DFT results

Crystal  Symmetry  Case  Method  Theoretical bandgap energy [eV]  experiment
paramontroseite vanadium dioxide  -  biaxially strained by -0.8% in the (010) plane  SOGGA11  0.0  unstrained VO2 (P21/c): band gap = 0.7 eV (300 K)
K$_5$GaI$_6$ (potassium gallium iodide)  C2/m  -  r2SCAN+rVV10  3.9  -
AgMgGaTe3  Cm  -  HSE06 hybrid DFT  1.1  -
Cu-Ni-Sn compound Cu$_2$NiSn  R3m  pressure: 5 GPa  HSE06 hybrid DFT  0.0  -
CsNa2F3  Immm  -  HSE06 hybrid DFT  7.7  -
rubidium carnallite (RbMgCl$_3$·6H$_2$O)  -  -  r2SCAN meta-GGA  5.8  -
CrTi$_3$Te$_6$ (chromium titanium telluride)  C2/m  -  r2SCAN meta-GGA  0.0  -
MgS  F-43m  -  revTPSS  3.6  -
yttrium oxide (Y$_2$O$_3$)  Pbca  with the lattice vectors of In$_2$O$_3$  DD-RSH-CAM  7.8  unstrained Y2O3 (Ia-3): band gap = 5.6 eV (approximate)
CNGS (Ca$_3$Ga$_3$NbSi$_2$O$_{14}$)  P321  -  HSE06 hybrid DFT  5.3  -
C19H14O2S3  P-1  -  HSE06 hybrid DFT  2.7  -
Ta-Ru-Pt compound Ta$_2$RuPt  I4/mmm  -  r2SCAN meta-GGA  0.0  -